Simulation summary

We ran r²SCAN on tetragonal Ag2CdGeTe4 (space group I-42m, No. 121) (remark: without LO-TO splitting) and found that its maximum zone-center phonon frequency (no LO-TO splitting) is 220 1/cm.
We ran HSE on the (001) face of tetragonal HfZr3O8 (space group I-42m, No. 121) (outermost layer 2 O, subsurface HfZr, from the bulk band edges) and found that its conduction band minimum below the vacuum level is 3.15 eV.
We ran r²SCAN+rVV10 with HSE06 band edges on a substitutional N dopant in trigonal tellurium and found that its acceptor ionization energy (-/0) is 0.00 eV and its charge-state transition level (-/0) under the CBM is 0.60 eV.
When a N vacancy defect in hexagonal Ca6GaN5 (space group P63/mcm, No. 193) (4d position, fractional coordinates 1/3, 2/3, 0) is calculated with HSE (remark: further charges may be stable), the charge-state transition level (2+/3+) referenced to the VBM is 0.12 eV, the charge-state transition level (2+/3+) under the CBM is 1.51 eV, the charge-state transition level (+/2+) referenced to the VBM is 1.15 eV, the charge-state transition level (+/2+) under the CBM is 0.48 eV, the charge-state transition level (0/+) referenced to the VBM is 1.60 eV and the donor ionization energy (0/+) is 0.03 eV.
We ran r²SCAN on monoclinic CaMgAuIn (space group C2/m, No. 12) and found that its DOS at EF with SOC is 0.40 per eV per atom.
When rhombohedral CaMn2ZrO6 (space group R3, No. 146) is calculated with r²SCAN+U, the stiffness coefficient c15 is 7.6 GPa.
We ran r²SCAN on Pd5Pt2In2 (space group C2/m) and found that its Re εr at 633 nm wavelength is -8.5 and its absorptive part ε2 of the complex permittivity for 633 nm light is 17.
When K3In2Te4 (space group Pnnm) is calculated with r²SCAN, the density is 4.04 g/cm^3, the energy above the convex hull of competing phases is 47 meV/atom, the E_coh is 2.74 eV per atom and the density of states at the Fermi energy is 0.15 per eV per atom.